Within PBEsol+D3(BJ), MgCdSTe [P3m1] (uniaxially strained by +0.5% along [0001]) is found to have an elastic strain energy of 0.115 meV atom⁻¹ and an applied uniaxial stress (σ > 0 for tension) of 0.246 GPa.
YScAlN₃ [P3m1] (uniaxially strained by +1.6% along [11̄00]) was studied in DFT (PBEsol), where its elastic strain energy equals 2.352 meV atom⁻¹ and its applied uniaxial stress (σ > 0 for tension) equals 4.233 GPa.
Within PET-OMat-S (machine-learned potential), GeSi2 [I41/amd] (-1% uniaxial strain along [100]) is found to have an elastic strain energy of 1.006 meV atom⁻¹ and an applied uniaxial stress (σ > 0 for tension) of -1.469 GPa.
La₃Ni₂S₆ [I4/mmm] (+1.2% (001) biaxial strain) was studied in PET-OMat-S (machine-learned potential), where its elastic strain energy equals 2.998 meV atom⁻¹ and its ⟨σ_∥⟩ (tension positive) equals 1.804 GPa.
Within DFT (PBEsol), CdGeN₂ [I4̄2d] (+1.6% (001) biaxial strain) is found to have an elastic strain energy of 3.228 meV atom⁻¹ and a ⟨σ_∥⟩ (tension positive) of 2.509 GPa.
Within DFT (r2SCAN), Zn2Hg4Se5Te [P3m1] (+3% biaxial strain in the (10-10) plane) is found to have an elastic strain energy of 11.53 meV atom⁻¹ and a ⟨σ_∥⟩ (tension positive) of 2.225 GPa.
Within PET-MAD-S 1.6 (machine-learned potential), La₄Se₃O₄ [Amm2] (-0.8% (010) biaxial strain) is found to have an elastic strain energy of 1.168 meV atom⁻¹ and a ⟨σ_∥⟩ (tension positive) of -1.123 GPa.
Ca3GaO [Pm-3m] (-1.6% biaxial strain in the (001) plane) was studied in DFT (r2SCAN) (remark: doubtful: the k-mesh, or the interpolation on it, may be too coarse), where its elastic strain energy equals 4.000 meV atom⁻¹ and its ⟨σ_∥⟩ (tension positive) equals -1.660 GPa.